DFT results

| Crystal | Symmetry | Functional | Volume of the unit cell [Å³] | Number of formula units Z |
|---|---|---|---|---|
| monoclinic K2Ti2O5 | No. 12 | r2SCAN+D3(BJ) | 275.9 | 2 |